Simulation summary

Compound, Space group, Functional, Result
Pd2YGe2, I4/mmm, HSE, unit-cell volume 181.9 Å³; number of atoms in the cell 10
Dy2O2Se, P-3m1, r²SCAN, unit-cell volume (Z = 1) 85.90 Å³
cubic perovskite NbBaO3, Pm-3m, GGA-PBEsol, unit-cell volume (Z = 1) 67.48 Å³
SnNi5F12, I41md, r²SCAN+U, unit-cell volume 884.9 Å³; number of formula units Z 4; volume per atom 12.29 Å³
Ba2LaNbO6, R-3, GAM, unit-cell volume (hexagonal axes) 500.9 Å³; number of atoms in the cell 30
anatase TiO2, I41/amd, GGA-PBE, unit-cell volume 140.0 Å³; number of formula units Z 4
VZr2TiSi4, Pmm2, PET-OMat-S (machine-learned potential), unit-cell volume (Z = 1) 129.1 Å³; volume per atom 16.13 Å³
PbAsO3, Fm-3m, MACE-MPA-0 (machine-learned potential), unit-cell volume 528.4 Å³; number of formula units Z 8
NbS, Cmcm, HSE, unit-cell volume (8 atoms) 122.0 Å³
2H-AlP, -, PET-MAD-S 1.6+D3(BJ) (machine-learned potential), unit-cell volume 81.26 Å³; number of atoms in the cell 4
CdIn2GeN4, I-42m, r²SCAN, unit-cell volume (16 atoms) 229.0 Å³
Zr3Sc2N4, P-3m1, GGA-PBEsol, unit-cell volume (9 atoms) 115.5 Å³